First-principles data

When BaHfN2 [I-42d] is calculated with SOGGA, the volume of the unit cell (16 atoms) is 294.5 Å³ and the volume per atom is 18.40 Å³. We ran DFT (PBEsol) on Ni3FeMn2 [Pmmm] and found that its unit cell volume (6 atoms) is 68.50 Å³. We ran DFT (r2SCAN) on PdSr [Fm-3m] and found that its cell volume V is 233.9 Å³ and its number of atoms in the cell is 8. We ran DFT (PBEsol) on ZnS [I4/m] and found that its conventional cell volume (Z = 8) is 367.7 Å³. We ran AM05 on W2TaNbSi2 [Fmm2] and found that its volume of the conventional unit cell is 359.0 Å³, its number of formula units Z is 4 and its volume per atom is 14.96 Å³. When Sn2ZrBa3O9 [Cmmm] is calculated with DFT (PBE), the cell volume (Z = 2) is 442.7 Å³. We ran EAM (force field) on ZrPt5Co2 [I4/mmm] and found that its unit cell volume is 238.8 Å³ and its number of atoms in the cell is 16. We ran DFT (r2SCAN) on Be4Na4AsP3 [P-6m2] and found that its conventional cell volume (12 atoms) is 209.5 Å³ and its volume per atom is 17.46 Å³. When (NH4)2Cd(NH3)2(C2O4)Cl2 [P-1] is calculated with r²SCAN+rVV10, the unit cell volume is 257.9 Å³, the number of atoms in the cell is 27 and the volume per atom is 9.550 Å³. When C5H6AuCl2N11 [P-1] is calculated with r²SCAN+rVV10, the unit cell volume (Z = 2) is 620.5 Å³. When Ti4Ge3Si [P2_1/m] is calculated with DFT (r2SCAN), the conventional cell volume is 250.1 Å³ and the number of formula units Z is 2. When TiZrC [P-62m] is calculated with DFT (PBEsol), the volume of the conventional unit cell (9 atoms) is 116.6 Å³.